Q: What does r2SCAN meta-GGA give for Ba2SiN2 (Cmce)?
A: The incompressibility is 53 GPa.